First-principles data

With r²SCAN, we obtain for MoC (F4̄3m) a unit-cell volume of 102.2 Å³ and a number of formula units Z of 4.

Calculations on Bi₃Mo₄Sb₃Te₈ (P3) with r²SCAN+D4 yield a unit-cell volume of 570.1 Å³ and a number of atoms in the cell of 18.

With GGA-PBE, we obtain for Ga₄SbP₃ (P4̄3m) a unit-cell volume of 186.2 Å³ and a number of formula units Z of 1.

With GFN1-xTB (tight binding), we obtain for SiSn (P3m1) a unit-cell volume (8 atoms) of 216.6 Å³.

With PET-OMat-S (machine-learned potential), we obtain for Ca4Bi2O (I4/mmm) a unit-cell volume (Z = 2) of 378.4 Å³.

Calculations on Cs₂Pb₂Sn₂O₇ (P3̄) with MACE-MPA-0 (machine-learned potential) yield a unit-cell volume of 316.6 Å³ and a number of formula units Z of 1.

Calculations on K4FeTe3 (P21/m) with r²SCAN+rVV10 yield a unit-cell volume of 636.0 Å³ and a number of formula units Z of 2.

Calculations on CsCl-type NiAl with GGA-PBE yield a unit-cell volume (Z = 1) of 24.22 Å³ and a volume per atom of 12.11 Å³.

With PET-OMat-S (machine-learned potential), we obtain for B₈As₄Bi₃Sb (I4̄m2) a unit-cell volume (32 atoms) of 544.2 Å³.

Calculations on C₁₀H₈N₄O₁₄SYb₂ (C2/c) with r²SCAN+rVV10 yield a unit-cell volume of 1661 Å³ and a number of atoms in the cell of 156.

With r²SCAN, we obtain for orthorhombic PdSe₂ a unit-cell volume of 277.1 Å³, a number of formula units Z of 4 and a volume per atom of 23.09 Å³.

Calculations on Tl3AlCl6 (Cmc21) with r²SCAN+rVV10 yield a unit-cell volume (40 atoms) of 1289 Å³.

Calculations on Ra₂OCl₂ (Ibam) with r²SCAN+rVV10 yield a unit-cell volume of 616.4 Å³ and a number of formula units Z of 4.

Calculations on Sc₂Mg₂Zr₄Nb₂Al₉ (P6̄m2) with r²SCAN yield a unit-cell volume of 349.0 Å³ and a number of formula units Z of 1.

With LDA, we obtain for GaAlP₂ (P4̄m2) a unit-cell volume of 80.35 Å³ and a number of formula units Z of 1.

With GGA-PBEsol, we obtain for Mg2Cr2P2BrCl (Cmm2) a unit-cell volume of 372.2 Å³ and a number of formula units Z of 2.

Calculations on Ti₃RePd₂ (P4/mmm) with HSE yield a unit-cell volume (6 atoms) of 92.93 Å³.

With GFN1-xTB (tight binding), we obtain for AlGaAs₂ (P4/mmm) a unit-cell volume (4 atoms) of 71.72 Å³.

Calculations on Cs2AgBiBr6 (Fm-3m) with r²SCAN yield a unit-cell volume (Z = 4) of 1460 Å³ and a volume per atom of 36.50 Å³.

With r²SCAN+U, we obtain for Mn₂V₃O₈ (C2/m) a unit-cell volume of 285.5 Å³ and a number of atoms in the cell of 26.

Calculations on SrAlGeH (P3m1) with GGA-PBEsol yield a unit-cell volume (4 atoms) of 74.96 Å³ and a volume per atom of 18.74 Å³.

Calculations on Mg₃HgN₂O (P4/mmm) with rVV10 yield a unit-cell volume of 85.84 Å³, a number of atoms in the cell of 7 and a volume per atom of 12.26 Å³.

With r²SCAN, we obtain for CaCeF₆ (Fm3̄m) a unit-cell volume (Z = 4) of 690.6 Å³.

With r²SCAN, we obtain for Sc3NbH8 (I4/mmm) a unit-cell volume (24 atoms) of 206.4 Å³.